compound & space group & method & remark & E$_f$ [eV atom⁻¹] \\
\hline
NaCuCl3 & P-1 & r2SCAN+rVV10 & - & -1.30 \\
Ca$_3$MgAg$_2$ & P4/mmm & AM05 & - & -0.18 \\
Ba$_{12}$Sb$_5$P$_2$ & C2/m & r2SCAN+rVV10 & - & -1.13 \\
MnGe2F6 & C2/c & r2SCAN+U & - & -2.39 \\
Cr$_3$Co & Pm$\bar{3}$n & RPA@PBEsol & doubtful: it includes the strain energy of another functional's geometry & 0.07 \\
IrRh2Pt & I-4m2 & RPA@PBEsol & doubtful: it includes the strain energy of another functional's geometry & -0.01 \\
Ru5GaGe4 & P4/mmm & r²SCAN & - & -0.26 \\
LiBC & P6$_3$/mmc & r²SCAN & - & -0.51 \\
La$_2$Co$_2$Rh$_3$B$_4$ & Fmmm & r²SCAN & - & -0.61 \\
La$_6$As$_3$P$_2$O & C2/m & r2SCAN+rVV10 & - & -1.96 \\
SrMg$_2$Ga$_2$N$_4$ & Cm & r²SCAN & - & -0.83 \\
Rb$_4$TlH$_5$ & R$\bar{3}$m & GGA-PBEsol & - & -0.05 \\